Calculated properties

According to HSE06 with spin–orbit coupling, Ba4Hf3S10 (barium hafnium sulfide) (space group No. 139) has a carrier concentration n = p in the undoped material at 900 K of 2e+16 cm⁻³. According to r2SCAN with spin–orbit coupling, Mg4GeSi (space group No. 123) (remark: The undoped crystal's own electrons and holes change the coefficient by 10 μV/K or more up to 10¹⁹ per cm³ at 600 K and up to 10²⁰ at 900 K, and the second set's often at heavier doping and lower temperature too. Those values hang on the gap, and on giving electrons and holes the same relaxation time. r2SCAN usually makes a gap too narrow. HSE06 gives these bands a gap of 0.39 eV) has a carrier concentration n = p in the undoped material at room temperature of 3.3e+16 cm⁻³, a carrier concentration n = p in the undoped material at 600 K of 2e+18 cm⁻³ and a carrier concentration n = p in the undoped material at 900 K of 1.1e+19 cm⁻³.